| compound | symmetry | functional | r2SCAN-calculated gap in the absence of spin-orbit effects [eV] |
|---|---|---|---|
| tetragonal rubidium strontium niobium oxide (RbSr2Nb3O10) | P4/mmm | r2SCAN meta-GGA | 1.99 |